Calculated properties

[linear response in r2SCAN] Ca-Ag compound CaAg₂ (Imma): r2SCAN e-ph coupling parameter λ (incl. SOC correction, if any) = 0.19